Calculated properties

Formula	Space group	Functional	Remark	Bulk over shear modulus	Longitudinal sound speed [km/s]	Transverse sound speed [km/s]	Mean sound speed [km/s]	Debye temperature [K]	Minimum lattice thermal conductivity [W/(m K)]
monoclinic NbAuGa	No. 11	DFT (r2SCAN)	metallic, and in good metals electrons carry most of the heat	2.76	4.33	2.14	2.40	279	0.73
monoclinic HfNbCoSi2	No. 12	DFT (r2SCAN)	metallic, and in good metals electrons carry most of the heat	1.64	6.28	3.65	4.05	491	1.3